{"formula": "tetragonal Ba2CrSe2Br2", "sg": "I4/mmm", "xc": "r2SCAN+rVV10", "magnetic moment [μB/formula unit]": 0.00}
{"formula": "KNi2As2", "sg": "I4/mmm", "xc": "r²SCAN", "total spin moment [μB/formula unit]": 0.00}
{"formula": "orthorhombic MoCoSi", "sg": "Cmcm", "xc": "r²SCAN", "total spin moment per formula unit [μB]": 0.00}
{"formula": "Zr2FeCo", "sg": "Fm-3m", "xc": "r²SCAN", "net magnetic moment [μB/formula unit]": 1.29}
{"formula": "tetragonal MnPdF4", "sg": "I4/mcm", "xc": "r²SCAN", "total spin moment per formula unit [μB]": 0.00}
{"formula": "orthorhombic K2CuAs", "sg": "Cmcm", "xc": "HSEsol", "total magnetic moment [μB per formula unit]": 0.00}
{"formula": "orthorhombic Hf4Zr2TiCrN4", "sg": "Imm2", "xc": "HSE06", "remark": "another spin order may be lower", "total spin moment [μB per formula unit]": 2.32}
{"formula": "monoclinic MnSiF6", "sg": "P2_1/c", "xc": "r2SCAN+U", "remark": "the magnetic order is undecided", "net moment [μB/formula unit]": 0.00}
{"formula": "ErCo2B2", "sg": "I4/mmm", "xc": "r²SCAN", "remark": "4f moments left out", "net magnetic moment [μB per formula unit]": 0.00}
{"formula": "tetragonal PdNi3", "sg": "P4/mmm", "xc": "PBEsol", "total magnetization per formula unit [μB]": 2.18}
{"formula": "tetragonal Zr3Fe2Ir", "sg": "P4/mmm", "xc": "r²SCAN", "total spin moment per formula unit [μB]": 1.28}
{"formula": "CsTe2O6", "sg": "R-3m", "xc": "r²SCAN", "net magnetic moment [μB/formula unit]": 0.00}
{"formula": "RuPd2Co3Si3", "sg": "Amm2", "xc": "r²SCAN", "remark": "another spin order may be lower", "total magnetic moment per formula unit [μB]": 3.74}
{"formula": "AgCuSe2", "sg": "P21/c", "xc": "r2SCAN+rVV10", "total spin moment [μB per formula unit]": 0.00}
{"formula": "monoclinic Ce6Ge3Br4Cl2", "sg": "C2/m", "xc": "rev-vdW-DF2+SOC", "remark": "another spin order may be lower", "net magnetic moment [μB per formula unit]": 5.14}
{"formula": "orthorhombic Ba3NTe", "sg": "Cmcm", "xc": "r²SCAN", "total magnetic moment [μB/formula unit]": 0.00}